Stillinger-Weber (force field) run on monoclinic Hg2Cd3S2Te3 (space group Cm) finished: cell volume V (20 atoms) = 600.1 Å³
r2SCAN run on Ti5NbAl3 (space group P63/mmc) finished: cell volume V (Z = 2) = 297.7 Å³
PET-OMAD-S (machine-learned potential) run on hexagonal Be2K2AsSb (space group P-6m2) finished: cell volume V = 147.6 Å³, number of atoms in the cell = 6
r2SCAN run on monoclinic AlGaPtO5 (space group C2/m) finished: cell volume V (32 atoms) = 369.6 Å³, volume per atom = 11.55 Å³